Calculated properties

orthorhombic Ni4SrBa3O8 (#44); DFT (PBEsol); unit-cell volume 480.8 Å³; number of formula units Z 2
rhombohedral CuLuO2 (#166); optPBE-vdW; cell volume V (hexagonal axes, 12 atoms) 180.3 Å³